1. Sr$_{2}$Ni$_{2}$GeP (space group P2$_{1}$), (001) slab, without spin polarization: r2SCAN surface energy per unit area 1.05 J/m²
2. RaGa$_{2}$Se$_{4}$ (space group Cccm): r2SCAN+rVV10 formation energy -1.25 eV per atom